1. monoclinic NaLaNiWO6 (space group P21/m): r2SCAN+U VB1–VB2 splitting in the spin channel of the VBM 0.00 eV
2. trigonal FrMnAtO6 (space group P312): r2SCAN+U VB1–VB2 splitting in the spin channel of the VBM 0.12 eV
3. monoclinic Tl2Sr2NpO6 (space group C2/m): DFT-r2SCAN VB1–VB2 splitting in the spin channel of the VBM 0.41 eV, magnitude of the VBM offset between spin channels 0.39 eV
4. RbNaMnCl4 (space group P21/m): r2SCAN+U+rVV10 VB1–VB2 splitting in the spin channel of the VBM 0.27 eV
5. monoclinic NaCu(SO4)2 (space group C2/m): DFT-r2SCAN VB1–VB2 splitting in the spin channel of the VBM 0.11 eV
6. rhombohedral MgNiO2 (space group R-3m): r2SCAN+U VB1–VB2 splitting in the spin channel of the VBM 0.00 eV
7. rhombohedral Na3Y3NpSe8 (space group R-3m): r2SCAN+rVV10 VB1–VB2 splitting in the spin channel of the VBM 0.00 eV
8. rhombohedral NiFe(PO4)2 (space group R3): r2SCAN+U VB1–VB2 splitting in the spin channel of the VBM 0.03 eV
9. monoclinic CsHgVBr6 (space group C2): r2SCAN+U+rVV10 VB1–VB2 splitting in the spin channel of the VBM 0.02 eV
10. Cm(CO3)F (space group P-62m): DFT-r2SCAN VB1–VB2 splitting in the spin channel of the VBM 0.00 eV
11. SrEuF4 (space group P4/mmm): DFT-r2SCAN VB1–VB2 splitting in the spin channel of the VBM 0.04 eV
12. triclinic C18H26CuN4O4S2 (space group P-1): r2SCAN+rVV10 VB1–VB2 splitting in the spin channel of the VBM 0.44 eV, magnitude of the VBM offset between spin channels 0.25 eV
13. YbCoB5O10 (space group P21/c): r2SCAN+U VB1–VB2 splitting in the spin channel of the VBM 0.00 eV
14. triclinic C3H8Cl5N2NaO2Os (space group P-1): r2SCAN+rVV10 VB1–VB2 splitting in the spin channel of the VBM 0.00 eV
15. hexagonal Ba3DyRu2O9 (space group P63/mmc): DFT-r2SCAN VB1–VB2 splitting in the spin channel of the VBM 0.06 eV
16. tetragonal Ca2CuFeO3S (space group P4/nmm): DFT-r2SCAN VB1–VB2 splitting in the spin channel of the VBM 0.00 eV
17. cubic Fr2AgCmBr6 (space group Fm-3m): r2SCAN+rVV10 VB1–VB2 splitting in the spin channel of the VBM 0.00 eV
18. monoclinic Rb2RuCl2F4 (space group C2/m): r2SCAN+rVV10 VB1–VB2 splitting in the spin channel of the VBM 0.62 eV
19. trigonal K2Np(PO4)2 (space group P-3): DFT-r2SCAN VB1–VB2 splitting in the spin channel of the VBM 0.00 eV
20. Cs2GdYO4 (space group P-3m1): DFT-r2SCAN VB1–VB2 splitting in the spin channel of the VBM 0.00 eV
21. monoclinic MnGaCl5 (space group C2/c): r2SCAN+U+rVV10 VB1–VB2 splitting in the spin channel of the VBM 0.37 eV
22. triclinic MgCoO3 (space group P-1): r2SCAN+U VB1–VB2 splitting in the spin channel of the VBM 0.26 eV
23. tetragonal Ni2O(SO4) (space group I41/amd): r2SCAN+U VB1–VB2 splitting in the spin channel of the VBM 0.29 eV
24. monoclinic K2Cu3PdF12 (space group C2): DFT-r2SCAN VB1–VB2 splitting in the spin channel of the VBM 0.00 eV
25. rhombohedral K2MgMnCl6 (space group R-3m): r2SCAN+U+rVV10 VB1–VB2 splitting in the spin channel of the VBM 0.08 eV
26. K2Np3SnS8 (space group R3m): r2SCAN+rVV10 VB1–VB2 splitting in the spin channel of the VBM 0.04 eV
27. rhombohedral Pb2NiPdO6 (space group R3): r2SCAN+U VB1–VB2 splitting in the spin channel of the VBM 0.01 eV
28. tetragonal Li2CuSiO4 (space group I-42m): DFT-r2SCAN VB1–VB2 splitting in the spin channel of the VBM 0.00 eV
29. monoclinic Nd2ZnMnO6 (space group C2/m): r2SCAN+U VB1–VB2 splitting in the spin channel of the VBM 0.05 eV
30. tetragonal CmVO4 (space group I41/amd): DFT-r2SCAN VB1–VB2 splitting in the spin channel of the VBM 0.00 eV
31. ZnCoON (space group P4/nmm): DFT-r2SCAN VB1–VB2 splitting in the spin channel of the VBM 0.17 eV
32. Lu3IrO7 (space group P21/m): DFT-r2SCAN VB1–VB2 splitting in the spin channel of the VBM 0.00 eV